r2SCAN run on nickel germanide (Ni9Ge) (P4/mmm, tetragonal) (remark: the magnetic order is undecided) finished: total magnetic moment = 5.06 μB/formula unit
r2SCAN run on LiAuB2S5 (C2221, orthorhombic) finished: total magnetic moment = 0.00 μB/formula unit
r²SCAN+rVV10 run on cesium calcium chloride (CsCa2Cl5) (Cmcm, orthorhombic) finished: total magnetic moment = 0.00 μB/formula unit
PBE+U run on gadolinium zinc oxide (Gd2Zn2O5) (C2/c, monoclinic) (remark: another spin order may be lower) finished: total magnetic moment = 14.00 μB/formula unit
TPSS run on perovskite rubidium manganese trifluoride finished: total magnetic moment = 0.00 μB/formula unit
r2SCAN run on W5CoC6 (P-62m) finished: total magnetic moment = 0.00 μB/formula unit
r²SCAN+rVV10 run on silver beryllium tin oxide (Ag2BeSnO4) (I-4, tetragonal) finished: total magnetic moment = 0.00 μB/formula unit
r2SCAN run on vanadium rhenium iron silicide (V3Re3FeSi) (R3m, rhombohedral) finished: total magnetic moment = 0.00 μB/formula unit
HSE06 run on barium calcium titanium oxide (Ba2CaTi3O9) (P3m1, trigonal) finished: total magnetic moment = 0.00 μB/formula unit
r2SCAN run on HfFe6Sn6 (P6/mmm) finished: total magnetic moment = 0.00 μB/formula unit
r²SCAN+rVV10 run on Ge2P2S6 (R-3, rhombohedral) finished: total magnetic moment = 0.00 μB/formula unit
r2SCAN run on iron aluminum germanide (Fe6AlGe) (Cmmm, orthorhombic) finished: total magnetic moment = 14.82 μB/formula unit
r²SCAN+rVV10 run on Tl3CuBrCl4 (C2/c, monoclinic) (remark: the magnetic order is undecided) finished: total magnetic moment = 1.00 μB/formula unit
PBE0 run on bismuth magnesium nickel oxide (Bi2Mg5NiO9) (Aem2, orthorhombic) finished: total magnetic moment = 0.00 μB/formula unit
OFR2 run on SrRuO3 (Imma) finished: total magnetic moment = 1.97 μB/formula unit
r2SCAN run on AlTi3Nb2N3 (P4/mmm) finished: total magnetic moment = 0.00 μB/formula unit